DFT results

Crystal  Space group  Theory  Result
Cu2TiS3  P21/m  r²SCAN+rVV10  energy above the hull (EAH) 80 meV atom⁻¹; E_coh 4.58 eV/atom; ρ 4.20 g cm⁻³
AgHg2BSe4  I-4  r²SCAN+rVV10  ρ 7.31 g cm⁻³; E_hull (compound itself excluded from the hull) 49 meV atom⁻¹; E_coh 2.88 eV/atom